DFT results

- TlBa2Cr2F11 in I4/mmm: r2SCAN+U T_CW -49 K
- C₁₆H₁₂Br₂CuN₈ in P1̄: r2SCAN+rVV10 T_CW -2.0 K